Calculated properties

In the lab, Ca2HLiMn2O15Si5 (P-1) shows a density of 3.32 g/cm³ (lithiomarsturite, measured specific gravity, natural sample). We ran r2SCAN+U on lithiomarsturite (Ca₂HLiMn₂O₁₅Si₅) and found that its energy above the convex hull is 0.0 meV per atom and its mass per unit volume is 3.25 g cm⁻³.
When MAX-phase Ti₂AlN(0001) grown on cubic LaZn(110), coincidence cell 2 is calculated with r2SCAN+rVV10, the work of separation (WoS) is 2.90 J/m2, the shortest nearest-neighbor distance across the interface is 2.61 Å and the contact potential difference is 1.77 eV.
When the hexagonal ZnO(10-10)/4H SiC(11-20) heterojunction is calculated with r2SCAN+rVV10 with HSE06 band edges (remark: this method missed its lab check), the ΔEv (ZnO relative to SiC) is -1.79 eV and the ΔEc (ZnO relative to SiC) is -2.40 eV.
We ran a photovoltaic cell's simulation (drift-diffusion, with HSE06's gap and AMSET on r2SCAN's bands) on GePtTe (space group P2₁3) and found that its light-to-electricity conversion efficiency under the lamp is 0 %.
We ran r2SCAN+rVV10 on Ag₂K₂S₄Th (space group C2/m) and found that its mean Bader charge on potassium atoms is 0.82 e, its mean Bader charge on silver atoms is 0.28 e, its mean Bader charge on thorium atoms is 2.32 e and its mean Bader charge on sulfur atoms is -1.13 e.
We ran r2SCAN+rVV10 on Na2Mn2S3 (space group C2/c) and found that its maximum local magnetic moment is 4.05 Bohr magnetons, its spontaneous magnetization is 0.00 T and its magnetic energy difference ΔE = E_other − EFM (lowest-energy other order) is -224 meV per magnetic atom.
We ran r2SCAN+rVV10 on GaTe₃Y₄ (space group Cmmm) and found that its electron occupation of the 5s subshell per tellurium atom is 1.6, its tellurium 5s band centre (filled states only, Fermi level at zero) is -12.50 eV, its electron occupation of the 5p subshell per tellurium atom is 4.5 and its tellurium 5p band centre (filled states only, Fermi level at zero) is -4.15 eV.
When CaO₂V (space group R-3m) is calculated with r2SCAN, with HSE06's ε∞, the highest phonon frequency at Γ with the non-analytical term correction is 607 cm^-1.